Calculated properties

r2SCAN meta-GGA gives monoclinic VSbO5 (space group C2/c, no. 15) (at 600 K) a ρc_v of 2.59 MJ/(m³ K).
r2SCAN+U gives monoclinic FeGa2(PO4)3 (space group C2, no. 5) (at 300 K) a ρc_v of 2.03 MJ/(m³ K).